DFT results

film of TaIr3(110) on PtP2(100), lattice match 3; r2SCAN+rVV10; shortest interatomic distance across the interface 2.20 Å; interface dipole -0.985 eV